Calculated properties

[rVV10] monoclinic vanadium pentasulfide (V2S5) (P2_1/m), +1% biaxial strain in the (001) plane (remark: without LO-TO splitting): highest Γ-point phonon frequency = 530 1/cm
[PBEsol+DMFT] tetragonal ZrTiZnGa (I-4m2), -1.2% biaxial strain in the (001) plane: computed Eg = 0.0 eV
[r2SCAN meta-GGA] orthorhombic V3C2 (Cmcm): single-crystal elastic constant C44 = 157 GPa, single-crystal elastic constant C55 = 177 GPa, single-crystal elastic constant C66 = 187 GPa
[r2SCAN+U] triclinic Co2Mn3Ti(PO4)6 (P1): E_hull = 34 meV atom⁻¹, density ρ = 3.49 g/cm³